First-principles data

orthorhombic NiPO₄ (space group Pna2₁) by r2SCAN+U -> mh* along c 8.8 m₀, hole mass along the b-axis 12 m₀, effective mass of holes in the a direction 17 m₀
monoclinic KCaPS₄ (space group P2₁/m) by r2SCAN+rVV10 -> hole mass along the b-axis 0.55 m₀, mh* along c 4.8 m₀, effective hole mass mh along the reciprocal axis a* 10 m₀